First-principles data

We ran r2SCAN+rVV10 on BaAu4SnSb2 (space group P4/mmm, no. 123) and found that its tin 5p occupation number per atom is 3.0, its Sn 5p-band center vs. E_F (occupied states) is -3.61 eV, its antimony 5s occupation number per atom is 1.8, its Sb 5s-band center vs. E_F (occupied states) is -9.84 eV, its antimony 5p occupation number per atom is 3.8 and its Sb 5p-band center vs. E_F (occupied states) is -3.65 eV.
When C16H14S2 (space group P-1) is calculated with r2SCAN+rVV10, the carbon 2p occupation number per atom is 3.0, the occupied C 2p band center relative to the valence band maximum is -4.81 eV, the hydrogen 1s occupation number per atom is 0.7, the occupied H 1s band center relative to the valence band maximum is -6.54 eV, the sulfur 3p occupation number per atom is 4.1 and the occupied S 3p band center relative to the valence band maximum is -3.05 eV.
When titanium diphosphide (space group Pnma, no. 62) is calculated with DFT (r2SCAN), the titanium 3d occupation number per atom is 3.0, the Ti 3d-band center vs. E_F (occupied states) is -3.04 eV, the phosphorus 3p occupation number per atom is 3.5 and the P 3p-band center vs. E_F (occupied states) is -4.68 eV.
We ran DFT (r2SCAN) on PrGa2 (space group P6/mmm, no. 191) and found that its praseodymium 5d occupation number per atom is 2.0, its Pr 5d-band center vs. E_F (occupied states) is -1.74 eV, its gallium 4s occupation number per atom is 1.0, its Ga 4s-band center vs. E_F (occupied states) is -6.83 eV, its gallium 4p occupation number per atom is 2.3 and its Ga 4p-band center vs. E_F (occupied states) is -2.40 eV.
When VRuIrGa (space group F-43m, no. 216) is calculated with DFT (r2SCAN), the vanadium 3d occupation number per atom is 3.7, the V 3d-band center vs. E_F (occupied states) is -2.70 eV, the ruthenium 4d occupation number per atom is 7.4, the Ru 4d-band center vs. E_F (occupied states) is -3.15 eV, the iridium 5d occupation number per atom is 8.0 and the Ir 5d-band center vs. E_F (occupied states) is -3.99 eV.
We ran DFT (r2SCAN) on MnZrTiSe4 (space group Cm) and found that its manganese 3d occupation number per atom is 5.4, its Mn 3d-band center vs. E_F (occupied states) is -3.60 eV, its zirconium 4d occupation number per atom is 2.8, its titanium 3d occupation number per atom is 2.8, its Ti 3d-band center vs. E_F (occupied states) is -2.12 eV and its selenium 4p occupation number per atom is 4.7.
We ran DFT (r2SCAN) on FeSnOS (space group P4/nmm, no. 129) and found that its iron 3d occupation number per atom is 6.2, its Fe 3d-band center vs. E_F (occupied states) is -4.05 eV, its tin 5s occupation number per atom is 1.8, its Sn 5s-band center vs. E_F (occupied states) is -6.51 eV, its tin 5p occupation number per atom is 1.5 and its Sn 5p-band center vs. E_F (occupied states) is -4.14 eV.
We ran DFT (r2SCAN) on V2RuN (space group P63/mmc, no. 194) and found that its vanadium 3d occupation number per atom is 3.7, its V 3d-band center vs. E_F (occupied states) is -2.75 eV, its ruthenium 4d occupation number per atom is 7.2, its Ru 4d-band center vs. E_F (occupied states) is -2.74 eV, its nitrogen 2p occupation number per atom is 4.1 and its N 2p-band center vs. E_F (occupied states) is -6.68 eV.